DFT results

Compound  Space group  Theory  Result
orthorhombic HfTaCr  Imma, no. 74  SevenNet-0 (machine-learned potential)  volume of the conventional unit cell 208.8 Å³; number of atoms in the cell 12; volume per atom 17.40 Å³
trigonal LaLiCdAs2  P3m1, no. 156  HSE06  volume of the conventional unit cell (Z = 1) 119.8 Å³